Simulation summary

CeOsGe$_3$ in I4mm by r2SCAN meta-GGA -> D(E$_F$) 0.56 per eV per atom
CaCo$_6$Sb$_4$ in P-6m2 by r2SCAN meta-GGA -> D(E$_F$) 0.37 per eV per atom
ScCo$_3$Si$_7$ in R-3c by r2SCAN meta-GGA -> D(E$_F$) 0.16 per eV per atom
Mo$_3$PtCuN in P2$_1$3 by r2SCAN meta-GGA -> D(E$_F$) 0.31 per eV per atom